Simulation summary

r2SCAN predicts that Sr₂PdPt₃In₄ in #115 has an ε2^inter(3 eV) of 7.0 and an ε2^inter(5 eV) of 5.5.
r2SCAN predicts that Sr₂HoBiO₆ in #14 (remark: 4f levels left out) has an energy above the convex hull of 0.0 meV atom⁻¹, a calculated density of 7.27 g/cm³ and a formation enthalpy with spin-orbit coupling of -2.650 eV atom⁻¹.
r2SCAN gives V₂Rh₉Zn in #123 a DOS at EF of 0.74 per eV per atom.
r2SCAN predicts that LuFe₂Si₂ in #139 has a mean interband ε″ (800–2500 nm) of 28.
r2SCAN predicts that LaB₂C in #55 has an ε2^inter(0.5 eV) of 34, an ε2^inter(0.75 eV) of 28, an ε2^inter(1 eV) of 22, an ε2^inter(1.25 eV) of 19, an ε2^inter(1.5 eV) of 15 and an ε2^inter(2 eV) of 11.
r2SCAN gives Ir-193 Moessbauer spectrometry of Hf₂CoIr in #123 an Ir Mössbauer shift δ (w.r.t. Ir metal) of 1.39 mm/s.
r2SCAN+rVV10 gives cubic nickel monoaluminide (110) on top of monoclinic alumina(100) (remark: this method failed a lab check: work of separation) a W_sep of 0.515 J m-2.
r2SCAN gives Ag2Te2O7 in Imma a calculated density of 6.84 g/cm³.
r2SCAN predicts that Sc5NiAg4 in P4/mmm has a shear modulus G of 34.3 GPa, a Young's modulus of 91.7 GPa, a Poisson ratio (ν) of 0.34, a calculated density of 6.24 g/cm³, a bulk modulus of 93.4 GPa and a universal elastic anisotropy index of 0.41.
r2SCAN gives CaLaAuSi₃ in #69 an unscreened intraband plasma energy of 3.11 eV, a minimum unscreened ħω_p over polarizations of 2.63 eV, a lowest bulk plasmon energy of 13.78 eV, a solar-weighted absorptance of an optically thick sample of 53 %, a T_vis of a 10 nm film of 24 % and a hyperbolic bandwidth of 0.00 eV.
DD-RSH-CAM predicts that an interstitial aluminum atom (Alᵢ) in B-Ta₂O₅ in #15 has a full width at half maximum of the emission band at room temperature for hole capture at charge +2 of 0.73 eV.
r2SCAN gives CaPd₅Bi₂ in #71 a per-atom electron population of the occupied Pd(4d) states of 9.5, a centre of gravity of the occupied Pd 4d states with respect to the Fermi energy of -2.75 eV, a per-atom electron population of the occupied Bi(6s) states of 1.8, a centre of gravity of the occupied Bi 6s states with respect to the Fermi energy of -11.19 eV, a per-atom electron population of the occupied Bi(6p) states of 3.2 and a centre of gravity of the occupied Bi 6p states with respect to the Fermi energy of -3.49 eV.
r2SCAN predicts that Ti2NiIr2AuAl2 in P-4m2 has an average net Bader charge per Ti atom of 1.49 e, an average net Bader charge per Ni atom of -0.70 e, an average net Bader charge per Ir atom of -2.36 e, an average net Bader charge per Au atom of -1.22 e and an average net Bader charge per Al atom of 1.83 e.
r2SCAN predicts that the (213̄0) face of wurtzite CuH has a valence band maximum below the vacuum level of 4.44 eV.
r2SCAN predicts that VMo₂ in #63 has an ε1 at 633 nm of -1.2 and an imaginary part of the dielectric constant at a wavelength of 633 nm of 29.
r2SCAN predicts that BaSrMg₂Ge₂ in #99 has a plasma frequency ωp of 0.93 eV, an RMS Fermi velocity of 4.19 ×10⁵ m/s, a product of resistivity and mean free path of 251 ×10⁻¹⁶ Ω m², a lowest free-carrier plasma energy of 0.51 eV, a max. plasma freq. of 1.08 eV and a resistivity–mean free path product along the best axis of 192 ×10⁻¹⁶ Ω m².
r2SCAN with HSE06 band edges predicts that a tin-on-antimony substitution (Sn_Sb) in Sb₂(SO₄)₃ in #14 (4e site at (0.12, 0.2, 0.44), most favorable growth conditions for the defect) has a ΔEf(q = +1) with the Fermi energy at the VBM of -0.95 eV, a ΔEf(q = 0) with the Fermi energy at the VBM of 1.18 eV and a ΔEf(q = -1) with the Fermi energy at the VBM of 2.97 eV.
r2SCAN gives ZrFe₃Co₃Ga₆ in #2 a largest local spin moment inside an integration sphere of 2.64 Bohr magnetons.
r2SCAN predicts that the (10-10) surface of BaAgZn in P-6m2 (ending in Zn over Ag) has an electron work function of 3.56 eV.
r2SCAN+U and HSE06 predicts that MnCr2TiO6 in R3 has a max. thickness-shear k² of 5.1 %, a max. e31,f (clamped film) of 0.96 C/m2 and a maximum thin-film energy harvesting figure of merit of 6.9 GPa.
r2SCAN predicts that K₂TaO₃F in #107 has an electron density-of-states effective mass of 1.5 m0, a conduction band effective density of states Nc at room temperature of 4.8e+19 per cm³, an energy separation between the two lowest conduction bands of 1.71 eV, a hole eff. mass of 1.7 m0, a mh* (DOS) of 3.6 m0 and a 300 K effective density of valence-band states NV of 1.7e+20 per cm³.
r2SCAN + spin-orbit coupling predicts that electrons as charge carriers in ZrAl₈C₇ in #166 (remark: The undoped crystal's own electrons and holes change the coefficient by 10 μV/K or more up to 10²⁰ per cm³ at 300 K, up to 10²⁰ at 600 K and up to 10²⁰ at 900 K, and the second set's often at heavier doping and lower temperature too. Those values hang on the overlap, and on giving electrons and holes the same relaxation time. r2SCAN can close a real gap. HSE06 gives these bands a gap of 0.30 eV) has a Seebeck coefficient at room temperature and a carrier concentration of 1e+18 cm⁻³ of -72 uV/K, a Seebeck coefficient at room temperature and a carrier concentration of 1e+19 cm⁻³ of -74 uV/K, a Seebeck coefficient at room temperature and a carrier concentration of 1e+20 cm⁻³ of -86 uV/K and a Seebeck coefficient at room temperature and a carrier concentration of 1e+21 cm⁻³ of -21 uV/K.
r2SCAN+U predicts that Mn4FeO8 in C2/m has a second-order elastic constant C11 of 261 GPa, a second-order elastic constant C12 of 74.1 GPa, a second-order elastic constant C13 of 41.1 GPa, a second-order elastic constant C22 of 315 GPa, a second-order elastic constant C23 of 44.1 GPa and a second-order elastic constant C33 of 106 GPa.
r2SCAN+rVV10 predicts that MgN₂I₂ in #12 has a hole eff. mass (a direction) of 1.3 m0 and a hole mass along the b-axis of 1.4 m0.